When GdCu3(OH)6Cl3 [P-3m1] is calculated with r²SCAN, the electron density-of-states effective mass is 10 m0, the effective density of states in the conduction band at 300 K is 8.4e+20 cm⁻³, the energy of the next same-spin conduction band above the lowest conduction band is 0.08 eV, the mh* is 39 m0, the valence band DOS mass is 16 m0 and the effective density of states for holes at T = 300 K is 1.6e+21 cm⁻³.

When Cs2Tl3Bi [C2/c] is calculated with r²SCAN, the magnitude of e²qQ/h at the Bi site is 368 MHz and the Bi NQR frequency ν_NQR (highest line) is 58.5 MHz.